Calculated properties

With DD-RSH-CAM, we obtain for phosphorus at the selenium position ($\mathrm{P_{Se}}$) in yttrium fluoroselenide (space group Pnma, No. 62) (substituted fraction x = 1/8) (remark: doubtful: the moment doesn't fit the electron count, so bands are partly filled on this k-mesh) a computed widest gap near the Fermi level of 2.673 eV, a computed gap between filled and empty levels of 0.000 eV, a net spin moment of the cell of 0.500 μB and a largest spin moment on one atom of 0.186 μB.
With DFT (r2SCAN), we obtain for diffusion of interstitial boron in zinc-blende ZnTe (q=+1) a migration barrier (in all three dimensions) of 0.68 eV.
Calculations on carbon at the arsenic position ($\mathrm{C_{As}}$) in Be$_{2}$SnGeAs$_{4}$ (space group I$\bar{4}$, No. 82) with r²SCAN with HSE06 band edges yield a transition level above valence band (0/-1) of 0.03 eV and a transition level below conduction band (0/-1) of 1.28 eV.
With MACE-MPA-0 (machine-learned potential), we obtain for SrCuCd$_{2}$F$_{8}$ (space group Cmmm, No. 65) a volume of 16 Å³ per atom.
With DFT (r2SCAN), we obtain for Ba$_{2}$Ag$_{2}$Zn (space group C2/m, No. 12) a states at the Fermi level per eV per atom of its element (Ba 5d) of 0.91, a states at the Fermi level per eV per atom of its element (Ag 4d) of 0.029 and a states at the Fermi level per eV per atom of its element (Zn 3d) of 0.004.
With r²SCAN+rVV10, we obtain for orthorhombic perovskite BaTiO$_{3}$(010) on top of cubic GaN(110) a work of separation of 1.28 J/m² and a shortest distance across of 1.92 Å.
Calculations on SrSc(PO$_{4}$)$_{2}$ (space group C2/m, No. 12) with DFT (r2SCAN) yield an electrons per atom (filled shells, Sc 3d) of 1.1, a band centre from the valence band top (filled shells, Sc 3d) of -3.76 eV, an electrons per atom (filled shells, P 3p) of 1.0, a band centre from the valence band top (filled shells, P 3p) of -4.98 eV, an electrons per atom (filled shells, O 2p) of 5.0 and a band centre from the valence band top (filled shells, O 2p) of -2.76 eV.
Calculations on Cu$_{2}$TeCl$_{6}$ (space group R$\bar{3}$, No. 148) with r²SCAN+rVV10 yield a mean Bader basin volume (Cu) of 15.3 Å³, a mean Bader basin volume (Te) of 18.1 Å³ and a mean Bader basin volume (Cl) of 27.1 Å³.